When Ni4SiGe3 (Pm) is calculated with PET-OMat-S (machine-learned potential), the conventional cell volume (8 atoms) is 106.1 Å³.

When the Y-Cu-Au compound Y10CuAu (No. 139) is calculated with HSE06 hybrid DFT, the conventional cell volume is 726.6 Å³ and the number of atoms in the cell is 24.